1. γ-InSe [R3m]: DFT-LDA unit cell volume (hexagonal axes, 12 atoms) 338.5 Å³
2. Li-Be-Bi compound LiBeBi [P63mc]: DFT (r2SCAN) unit cell volume (6 atoms) 110.7 Å³
3. ordered Sb2Se0.5Te2.5 [Cm]: DFT (PBE) unit cell volume 669.2 Å³, number of atoms in the cell 20, volume per atom 33.46 Å³
4. ruthenium silicide (RuSi2) [Fm-3m]: DFT (PBE) unit cell volume (12 atoms) 184.2 Å³
5. magnesium cadmium mercury telluride (Mg2Cd2HgTe5) [Imm2]: PET-MAD-S 1.6 (machine-learned potential) unit cell volume (20 atoms) 692.2 Å³
6. Cu-Au-Zn compound Cu5Au4Zn3 [P321]: DFT (PBE) unit cell volume (Z = 1) 176.5 Å³
7. Au-Li compound Au4Li [R-3m]: DFT (PBE) unit cell volume (hexagonal axes, Z = 3) 257.3 Å³, volume per atom 17.16 Å³
8. lead zirconium titanium oxide (Pb2ZrTiO6) [P4/mmm]: DFT (PBE) unit cell volume (10 atoms) 135.6 Å³
9. GdYSc2O6 [Pmn21]: HISS unit cell volume (Z = 2) 245.4 Å³
10. Ag-Cu-Au compound Ag12CuAu [Cmmm]: PET-OMat-S (machine-learned potential) unit cell volume 487.9 Å³, number of formula units Z 2
11. neodymium rhodium antimonide (NdRhSb) [P-62m]: DFT (r2SCAN) unit cell volume 201.0 Å³, number of formula units Z 3, volume per atom 22.33 Å³
12. Ni-Ir compound Ni5Ir [P4/mmm]: DFT (r2SCAN) unit cell volume 68.16 Å³, number of atoms in the cell 6